First-principles data

tetragonal ordered Mg0.8Cd0.2S (I-4m2), interstitial sulfur | HSE | transition level above valence band (+2/+1): 0.40 eV | transition level below conduction band (+2/+1): 3.34 eV | transition level above valence band (+1/0): 0.61 eV | transition level below conduction band (+1/0): 3.13 eV | transition level above valence band (0/-2): 3.46 eV | transition level below conduction band (0/-2): 0.28 eV
rhombohedral Al4CCl6O (R3m) | r2SCAN+D3(BJ) (remark: without LO-TO splitting) | highest zone-center phonon: 2120 cm⁻¹
orthorhombic CsS (101) on monoclinic Lu2SiO5 (20-1) | r2SCAN+rVV10 | work of separation: 0.66 J/m² | shortest distance across: 2.76 Å | interface dipole: -2.72 eV
rhombohedral C6H38B2MgN18 (R-3) | r2SCAN+rVV10 | electron mass (in the ab plane): 2.9 m_e | electron mass (along c): 0.78 m_e
monoclinic Al3AsSb2Se3Zn3 (Cm) | r²SCAN | formation energy: -0.6 eV per atom
TlSr2LaS4 (P2/m) | r2SCAN+rVV10 | energy above hull: 74 meV/atom | cohesive energy: 4.90 eV/atom | density: 4.85 g/cm³ | formation energy with spin-orbit coupling: -2.033 eV/atom
tetragonal Ag2Se4SiZn (I-4), Ag 3d photoelectron line, reference: silver, in space group 225 | r²SCAN | binding energy from the valence band top: 367.38 eV | binding energy shift: -0.92 eV | initial state part of the shift: -1.88 eV | screening part of the shift: 0.96 eV
rhombohedral C4MoTiZr2 (R3m), boron atom occupying a carbon lattice site (next to 3 Mo and 3 Zr), 1 in 16 | r²SCAN | substitution energy: 0.2 eV
tetragonal Ag3Au4Ga (I4/mmm) | r²SCAN | interband ε2 (3 eV): 7.5 | interband ε2 (5 eV): 4.1
delta′-NNb (P6_3/mmc), at 1.5 GPa | optB86b-vdW | density of states within about 0.2 eV of the Fermi level: 0.311 states/eV per atom | mean Fermi velocity: 4.244 10⁵ m/s
orthorhombic Ni2Sn2Sr (Fddd) | r²SCAN | states at the Fermi level: 0.60 per eV per atom
CsCl-type CaHg (Pm-3m) | PBEsol with spin–orbit coupling | phonon-limited resistivity at 300 K: 18 μΩ cm
trigonal ordered Cd0.5Zn0.5Se (P3m1), interstitial selenium | r2SCAN+rVV10 with HSE06 band edges | zero phonon line (electron capture at charge +1): 1.57 eV | relaxation energy (electron capture at charge +1): 0.30 eV | mean phonon energy (electron capture at charge +1): 19 meV | lower bound on the Huang Rhys factor (electron capture at charge +1): 15.5 | classical barrier to nonradiative capture (electron capture at charge +1): 1.35 eV | emission peak if radiative (electron capture at charge +1): 1.27 eV
RuO2F (Pnna), at 600 K | r²SCAN | frequency below which heat is carried in 100 nm grains (50%): 68 cm-1 | frequency below which heat is carried in 100 nm grains (90%): 267 cm-1
monoclinic IrSiTe (P2_1/c) | r²SCAN | formation energy: -0.5 eV per atom
ScNiIn2 (Cmcm) | r²SCAN | wavelength (dip in reflectance): 480 nm | reflectance (dip in reflectance): 46 %